A neutral P-site vacancy in yavapaiite-type BaGe(PO4)2 (P-rich) was studied in r2SCAN, where its formation energy equals 12.9 eV.